First-principles data

r²SCAN gives YNi9Zn2 (R-3m) an E_hull of 85 meV per atom, a cohesive energy per atom of 4.22 eV per atom, a total density of states (TDOS) at EF of 0.72 per eV per atom, a Sommerfeld parameter γ from the bare DOS at EF of 20.3 mJ/(mol K²) and a mass density of 8.26 g/cm3.
r²SCAN gives Gd(SO4)F (Pnma, No. 62) a molar heat capacity at constant volume at 50 K of 27.3 J/(mol K), a molar heat capacity at constant volume at 100 K of 61.6 J/(mol K), a molar heat capacity at constant volume at 200 K of 98.7 J/(mol K), a molar heat capacity at constant volume at 298 K of 121.1 J/(mol K), a molar heat capacity at constant volume at 600 K of 152.6 J/(mol K) and a molar heat capacity at constant volume at 1000 K of 165.2 J/(mol K).
PBEsol+DMFT gives TaMo3 (Immm, No. 71) an electronic heat capacity coefficient of 5.252 mJ/(mol K²).
r2SCAN+rVV10 gives C7H2NBr2Cl (P2_1/m, No. 11) a lattice vibrational entropy at 50 K of 39 J/(mol K), a lattice vibrational entropy at 100 K of 88 J/(mol K), a lattice vibrational entropy at 200 K of 166 J/(mol K), a lattice vibrational entropy at 298 K of 228 J/(mol K), a lattice vibrational entropy at 600 K of 373 J/(mol K) and a lattice vibrational entropy at 1000 K of 506 J/(mol K).
As measured, GeO2 (phase not stated) has a heat capacity of 52.1 J/(mol K) (298 K). r²SCAN gives GeO2 (Pna2_1, No. 33) a molar heat capacity at constant volume at 50 K of 10.2 J/(mol K), a molar heat capacity at constant volume at 100 K of 23.4 J/(mol K), a molar heat capacity at constant volume at 200 K of 41.1 J/(mol K), a molar heat capacity at constant volume at 298 K of 52.2 J/(mol K), a molar heat capacity at constant volume at 600 K of 66.6 J/(mol K) and a molar heat capacity at constant volume at 1000 K of 71.7 J/(mol K).
r2SCAN+rVV10, harmonic gives BaAg2GeS4 (I222) a r2SCAN ratio of the top to the bottom of the first phonon gap (1 if gapless) of 1.29, a r2SCAN ZPE of 32.1 meV per atom and a r2SCAN phonon entropy Sph(298 K) of 298.4 J/(mol K).
PBEsol+DMFT gives YRhAuAg (Pmmm, No. 47) an electronic heat capacity coefficient of 1.140 mJ/(mol K²).
r²SCAN gives Pt4AuSe8 (F-43m, No. 216) an E_hull of 58 meV per atom, a cohesive energy per atom of 3.93 eV per atom, a total density of states (TDOS) at EF of 0.41 per eV per atom, a Sommerfeld parameter γ from the bare DOS at EF of 12.6 mJ/(mol K²), a mass density of 8.92 g/cm3 and a formation energy with SOC of -0.356 eV per atom.
PET-MAD, harmonic, on a structure that the potential relaxed and DFT didn't predicts that Ca4HfAs4 (P-43n, No. 218) has an edge ratio ν_high/ν_low of the lowest-lying vibrational band gap predicted by an ML potential (1 for a gapless spectrum) of 1.13, a zero-point energy from a machine-learned potential of 27.0 meV per atom and a vibrational entropy at 298 K from a machine-learning potential of 334.8 J/(mol K).
r²SCAN predicts that ThCr2Si2-type LaNi2As2 has an E_hull of 41 meV per atom, a cohesive energy per atom of 4.69 eV per atom, a total density of states (TDOS) at EF of 0.48 per eV per atom, a Sommerfeld parameter γ from the bare DOS at EF of 5.70 mJ/(mol K²) and a mass density of 7.80 g/cm3.
r²SCAN predicts that CrFe7 (I4/mmm, No. 139) has an E_hull of 31 meV per atom, a cohesive energy per atom of 4.49 eV per atom, a total density of states (TDOS) at EF of 0.50 per eV per atom, a Sommerfeld parameter γ from the bare DOS at EF of 9.44 mJ/(mol K²) and a mass density of 7.82 g/cm3.
PBEsol+DMFT gives VCr2Mn (F-43m, No. 216) an electronic heat capacity coefficient of 12.608 mJ/(mol K²).